Calculated properties

PET-OMat-S (machine-learned potential) predicts that CoRu2Cu (P-6m2) has a unit cell volume of 50.84 Å³, a number of formula units Z of 1 and a volume per atom of 12.71 Å³.
DFT-r2SCAN predicts that Co3PtNi2 (C2/m) has a unit cell volume (Z = 2) of 139.2 Å³ and a volume per atom of 11.60 Å³.
DFT-r2SCAN predicts that Ti2BC (Cmcm) has a unit cell volume (16 atoms) of 168.3 Å³.
DFT-PBEsol predicts that BaPbUCoO6 (P4/nmm) has a unit cell volume (20 atoms) of 287.3 Å³ and a volume per atom of 14.36 Å³.
DFT-HSE06 gives LaFe3(BO3)4 (R32) a unit cell volume (hexagonal axes, 60 atoms) of 615.6 Å³ and a volume per atom of 10.26 Å³.
r2SCAN-L gives Cs3KAu4 (Pm-3m) a unit cell volume of 372.5 Å³, a number of atoms in the cell of 8 and a volume per atom of 46.56 Å³.
OFR2 predicts that AlMnPd6 (P4/mmm) has a unit cell volume of 114.7 Å³ and a number of atoms in the cell of 8.
DFT-r2SCAN predicts that LaTi2Rh2 (I4/mmm) has a unit cell volume (Z = 2) of 199.3 Å³.